Computed values

Fe2ScIn3S8 (R-3m) by MACE-MPA-0 (machine-learned potential) => unit-cell volume (hexagonal axes, Z = 3) 902.6 Å³
TaSiC2 (P-4m2) by vdW-DF2 => unit-cell volume 52.65 Å³, number of atoms in the cell 4
Y3CBi (P4/mbm, no. 127) by r2SCAN => unit-cell volume (Z = 2) 237.4 Å³
NiTi3Si4 (Pm, no. 6) by r2SCAN => unit-cell volume 112.6 Å³, number of formula units Z 1
InCo2AgTe6 (P21, no. 4) by r2SCAN+rVV10 => unit-cell volume (40 atoms) 1063 Å³
Al4AuSc2Ge2 (I4/mmm, no. 139) by r2SCAN => unit-cell volume (18 atoms) 327.8 Å³
ZrSn2S3Se3 (Cm) by rev-vdW-DF2 => unit-cell volume (Z = 2) 442.5 Å³
SnZrS4 (P-3m1, no. 164) by PET-OMat-S+D3(BJ) (machine-learned potential) => unit-cell volume 133.2 Å³, number of formula units Z 1
Ga6P2As3Sb (P3m1, no. 156) by GFN1-xTB (tight binding) => unit-cell volume (12 atoms) 290.8 Å³
PtTa2Te3Se3 (Cm) by r2SCAN+rVV10 => unit-cell volume 448.7 Å³, number of atoms in the cell 18, volume per atom 24.93 Å³
monoclinic SnLi2O3 (C2/c, no. 15) by r2SCAN => unit-cell volume 476.6 Å³, number of formula units Z 8
Ti2MnIr2AuAl2 (P-4m2) by r2SCAN => unit-cell volume 114.1 Å³, number of formula units Z 1